According to r²SCAN+rVV10, Sr3Co(CN)3 [P63/m] has a volume of the unit cell (Z = 2) of 347.4 Å³. According to r²SCAN, intermetallic Hf₃TiSn₈ [P422] has a volume of the unit cell of 302.6 Å³ and a number of formula units Z of 1. According to r²SCAN+rVV10, Sc₂Te₂S [Ibca] has a volume of the unit cell of 2188 Å³, a number of atoms in the cell of 80 and a volume per atom of 27.35 Å³. At the r²SCAN level, NaCa2EuF8 [I4/mmm] shows a volume of the unit cell of 324.7 Å³ and a number of atoms in the cell of 24. At the r²SCAN level, K₂SnCl₄I₂ [I4/mmm] shows a volume of the unit cell (18 atoms) of 601.7 Å³. According to HSE06, intermetallic Hf₂WNi [P4/mmm] has a volume of the unit cell of 69.10 Å³ and a number of formula units Z of 1. According to HSE06, WMoCo8Al2 [P3m1] (remark: doubtful) has a volume of the unit cell of 153.6 Å³ and a number of formula units Z of 1. According to rigid-ion Morse (force field), Ba3CaO4 [Cmmm] has a volume of the unit cell (16 atoms) of 301.3 Å³. According to mBEEF, the lithium strontium oxide Li₂SrO₂ [P3̄m1] has a volume of the unit cell of 60.02 Å³ and a number of formula units Z of 1. According to HISS, W3Pt6CoCu2 [Cmmm] has a volume of the unit cell (Z = 2) of 343.5 Å³. According to r²SCAN, CoNiP [P4/nmm] has a volume of the unit cell (Z = 2) of 63.96 Å³. According to MS2, intermetallic MoTiAl₂ [P4/mmm] has a volume of the unit cell of 61.44 Å³ and a number of atoms in the cell of 4. According to r²SCAN+U, VOF₂ [P1] has a volume of the unit cell of 299.0 Å³ and a number of formula units Z of 6. At the PBEsol level, the tantalum hafnium carbide TaHf₂C₂ [R3̄m] shows a volume of the unit cell (hexagonal axes) of 206.9 Å³, a number of formula units Z of 3 and a volume per atom of 13.79 Å³. At the PBEsol level, AuAsO4 [C2/c] (remark: doubtful: it relaxed to a cell whose proportions differ from the given one's by over 8%) shows a volume of the unit cell of 377.8 Å³ and a number of atoms in the cell of 24. According to PBEsol, intermetallic Nb₂Mn₃Au [P6₃/mmc] has a volume of the unit cell of 165.2 Å³, a number of formula units Z of 2 and a volume per atom of 13.77 Å³. According to MS0, intermetallic Pd₂Al₃ [P6₃/mmc] has a volume of the unit cell (10 atoms) of 168.3 Å³. At the vdW-DF3-opt2 level, Sn₂Ge₇Si₃ [P3m1] shows a volume of the unit cell (Z = 1) of 291.5 Å³. At the r²SCAN+rVV10 level, Sb₄O₅Cl₂ [P2₁/c] shows a volume of the unit cell of 425.7 Å³ and a number of formula units Z of 2. According to r²SCAN, intermetallic HfZrPt₂Ga₄ [Amm2] has a volume of the unit cell of 266.8 Å³ and a number of formula units Z of 2. According to PBE, SnPb3C2Ge2 [P3m1] has a volume of the unit cell of 189.2 Å³ and a number of formula units Z of 1. According to PBEsol, the mercury zinc telluride HgZn₃Te₄ [Pmm2] has a volume of the unit cell of 235.2 Å³ and a number of atoms in the cell of 8. At the PBE level, the hafnium zirconium niobium nitride HfZrNbN₃ [P3̄m1] shows a volume of the unit cell of 138.1 Å³ and a number of formula units Z of 2. At the PET-OMat-S+D3(BJ) (machine-learned potential) level, Li₂SiSe₂S [Cmc2₁] shows a volume of the unit cell (Z = 4) of 499.9 Å³ and a volume per atom of 20.83 Å³. At the r²SCAN level, CoRu3Ga [Cm] shows a volume of the unit cell (Z = 4) of 263.2 Å³ and a volume per atom of 13.16 Å³. According to revPBE, zincblende SiC has a volume of the unit cell (Z = 4) of 84.19 Å³. At the r²SCAN level, intermetallic Sc₅Pt₃ [P6₃/mcm] shows a volume of the unit cell of 310.4 Å³ and a number of formula units Z of 2. At the HSE06 level, the potassium nickel fluoride K₂NiF₆ [Fm3̄m] shows a volume of the unit cell (Z = 4) of 553.3 Å³. According to PET-MAD-S 1.6+D3(BJ) (machine-learned potential), the gallium aluminum antimonide Ga₂AlSb₃ [Imm2] has a volume of the unit cell of 343.8 Å³ and a number of atoms in the cell of 12. According to r²SCAN, intermetallic Ac₂Cu [R3̄m] has a volume of the unit cell (hexagonal axes) of 646.9 Å³ and a number of atoms in the cell of 18. According to MACE-MPA-0 (machine-learned potential), the strontium cobalt arsenide SrCo₂As₂ [I4/mmm] has a volume of the unit cell (Z = 2) of 183.9 Å³. According to PET-OMat-S (machine-learned potential), intermetallic La₆Ru₆ZnCd₂ [Immm] has a volume of the unit cell (30 atoms) of 692.0 Å³ and a volume per atom of 23.07 Å³.